At the LAK level, Hf$_{2}$SnC MAX phase shows a volume of the unit cell (Z = 2) of 142.6 Å³.
At the DFT (PBEsol) level, B19 TiAu (Pmma) shows a volume of the unit cell (Z = 2) of 64.94 Å³.
According to r2SCAN meta-GGA, tetragonal Li$_{7}$Rh$_{2}$Cd$_{4}$Ge$_{3}$ (P-4m2) has a cell volume of 249.9 Å³ and a number of formula units Z of 1.
According to vdW-DF-C09, monoclinic Ca$_{2}$BiTaO$_{6}$ (P2$_{1}$/c) has a unit-cell volume (Z = 2) of 277.2 Å³.
At the HSE06 hybrid DFT level, tetragonal LaOF (P4/nmm) shows a unit cell volume (6 atoms) of 96.66 Å³ and a volume per atom of 16.11 Å³.
At the PET-OMAD-S (machine-learned potential) level, tetragonal In$_{2}$GaPSb$_{2}$ (I-4m2) shows a volume of the conventional unit cell (Z = 2) of 351.9 Å³ and a volume per atom of 29.33 Å³.
At the PET-OMAD-S (machine-learned potential) level, trigonal NbVN$_{2}$ (P3m1) shows a unit-cell volume (8 atoms) of 76.60 Å³.
According to DFT (PBEsol), rhombohedral Sb (R-3m) has a cell volume (hexagonal axes) of 178.8 Å³, a number of atoms in the cell of 6 and a volume per atom of 29.80 Å³.
At the r2SCANh level, monoclinic ordered In$_{2}$Sn$_{0.25}$Si$_{1.75}$O$_{7}$ (Cm) shows a unit cell volume (88 atoms) of 1075 Å³.
At the r2SCAN meta-GGA level, orthorhombic RbAg$_{2}$H$_{3}$ (Immm) shows a volume of the conventional unit cell (12 atoms) of 182.6 Å³.
At the DFT-LDA level, triclinic GaS$_{2}$ (P1) shows a volume of the conventional unit cell (6 atoms) of 122.6 Å³.
According to HSE06 hybrid DFT, IrPt (R-3m) has a cell volume (hexagonal axes, Z = 6) of 174.9 Å³ and a volume per atom of 14.57 Å³.
At the r2SCAN meta-GGA level, trigonal PdRuF$_{6}$ (P312) shows a cell volume (Z = 1) of 101.2 Å³.
According to Stillinger-Weber (force field), orthorhombic ordered CdS$_{0.2}$Te$_{0.8}$ (Imm2) has a cell volume V of 639.0 Å³ and a number of atoms in the cell of 20.
According to DFT (PBEsol), CrS2 (Fd-3m) has a conventional cell volume (Z = 16) of 804.1 Å³.
According to DFT (PBEsol), tetragonal Bi$_{2}$O$_{2}$Se (I4/mmm) has a unit-cell volume of 182.3 Å³ and a number of formula units Z of 2.
At the r2SCANh level, BaBe2N2 (I4/mcm) shows a conventional cell volume (Z = 4) of 267.4 Å³ and a volume per atom of 13.37 Å³.
According to r2SCAN meta-GGA, orthorhombic Ca$_{2}$Si$_{3}$ (Cmcm) has a conventional cell volume of 431.0 Å³, a number of formula units Z of 4 and a volume per atom of 21.55 Å³.
At the DFT-LDA level, monoclinic ordered Al$_{0.5}$Ga$_{0.5}$GeSe (P2/m) shows a unit cell volume of 280.2 Å³ and a number of atoms in the cell of 12.
According to WC, cubic PbSb (Fm-3m) has a unit cell volume of 245.8 Å³ and a number of atoms in the cell of 8.
At the DFT-LDA level, tetragonal Cd$_{2}$SeTe (P-4m2) shows a unit cell volume of 118.8 Å³ and a number of formula units Z of 1.
According to r2SCAN meta-GGA, YAlTe2Cl2 (P2/c) has a unit cell volume of 404.2 Å³ and a number of formula units Z of 2.
At the DFT (PBEsol) level, trigonal CdHgS$_{2}$ (P3m1) shows a conventional cell volume of 100.4 Å³ and a number of formula units Z of 1.
At the r2SCAN+D3(BJ)+SOC level, rhombohedral Ta$_{4}$Mo$_{3}$ (R-3m) shows a cell volume V (hexagonal axes) of 348.6 Å³, a number of atoms in the cell of 21 and a volume per atom of 16.60 Å³.
According to r2SCAN meta-GGA, monoclinic Na$_{2}$SrI$_{4}$ (C2/m) has a volume of the unit cell (14 atoms) of 569.9 Å³.
According to optB88-vdW, SbAsP2 (Cm) has a unit cell volume (Z = 6) of 634.7 Å³.
At the r2SCAN+rVV10 level, orthorhombic HfTe$_{5}$ (Cmcm) shows a volume of the unit cell (Z = 4) of 807.1 Å³.
At the r2SCAN meta-GGA level, orthorhombic Ti$_{4}$ZnBi (Cmmm) shows a volume of the unit cell (12 atoms) of 214.6 Å³ and a volume per atom of 17.88 Å³.
According to r2SCAN meta-GGA, monoclinic MgSbF$_{5}$ (P2$_{1}$/c) has a unit cell volume of 383.6 Å³ and a number of atoms in the cell of 28.
At the DFT (PBEsol) level, trigonal SrGe$_{2}$Te$_{3}$ (P-3m1) shows a cell volume V (Z = 1) of 174.6 Å³.
According to DFT-LDA, cubic HfRuRhGa (F-43m) has a unit cell volume (16 atoms) of 233.1 Å³ and a volume per atom of 14.57 Å³.
According to PET-OMat-S (machine-learned potential), HgZnSeTe (P-4m2) has a unit cell volume of 239.6 Å³ and a number of formula units Z of 2.